Compound & Space group & System & Theory & Remark & Result \\
\hline
CsCr$_{5}$S$_{8}$ & C2/m & - & PBEsol+DMFT & not the ground state & maximum dynamically screened moment of a d shell in the paramagnetic state 3.112 μ_B; maximum equal-time d-shell moment 3.328 μ_B \\
CoCu$_{2}$Al$_{4}$ & R$\bar{3}$m & - & PBEsol+DMFT & - & maximum dynamically screened moment of a d shell in the paramagnetic state 0.381 μ_B; maximum equal-time d-shell moment 1.411 μ_B \\
NbZrN$_{2}$ & P$\bar{6}$m2 & - & PBEsol+DMFT & - & maximum dynamically screened moment of a d shell in the paramagnetic state 0.048 μ_B; maximum equal-time d-shell moment 1.575 μ_B; quasiparticle mass renormalization 1.022 \\
Cr3Pt12Al & P4/mmm & - & PBEsol+DMFT & - & maximum dynamically screened moment of a d shell in the paramagnetic state 3.481 μ_B; maximum equal-time d-shell moment 3.733 μ_B \\
Nb$_{2}$V$_{4}$N$_{3}$ & C2 & - & PBEsol+DMFT & - & maximum dynamically screened moment of a d shell in the paramagnetic state 0.178 μ_B; maximum equal-time d-shell moment 1.820 μ_B; quasiparticle mass renormalization 1.275 \\
SrAgCrTe$_{3}$ & P2$_{1}$/m & (010)-oriented surface, thickness t = 6.3 Å & PBEsol+DMFT & - & maximum dynamically screened moment of a d shell in the paramagnetic state 4.034 μ_B; maximum equal-time d-shell moment 4.163 μ_B \\
Ti2Co7 & Fmmm & (001) surface, 11.6 Å film & PBEsol+DMFT & - & maximum dynamically screened moment of a d shell in the paramagnetic state 0.777 μ_B; maximum equal-time d-shell moment 1.636 μ_B; quasiparticle mass renormalization 1.927 \\
NbAu$_{2}$Zn & Fm$\bar{3}$m & - & PBEsol+DMFT & - & maximum dynamically screened moment of a d shell in the paramagnetic state 0.281 μ_B; maximum equal-time d-shell moment 1.834 μ_B; quasiparticle mass renormalization 1.185 \\
Co$_{7}$Ga$_{3}$ & C2/m & - & PBEsol+DMFT & - & maximum dynamically screened moment of a d shell in the paramagnetic state 1.464 μ_B; maximum equal-time d-shell moment 1.809 μ_B; quasiparticle mass renormalization 3.609 \\
ZrTi$_{2}$PdNi$_{3}$P$_{4}$ & Pm & - & PBEsol+DMFT & - & maximum dynamically screened moment of a d shell in the paramagnetic state 0.077 μ_B; maximum equal-time d-shell moment 1.607 μ_B; quasiparticle mass renormalization 1.167 \\
MnRu$_{5}$Al$_{4}$ & P4/mmm & - & PBEsol+DMFT & - & maximum dynamically screened moment of a d shell in the paramagnetic state 2.673 μ_B; maximum equal-time d-shell moment 3.060 μ_B \\
Na2TlFeO4 & P2/m & Al substituting for Tl, 1 in 4 & PBEsol+DMFT & - & maximum dynamically screened moment of a d shell in the paramagnetic state 4.743 μ_B; maximum equal-time d-shell moment 4.767 μ_B \\